{"compound": "ThIn4C4", "space_group": "I4/m", "method": "PBEsol", "volume of the unit cell (18 atoms) [Å³]": 287.9, "volume per atom [Å³]": 15.99}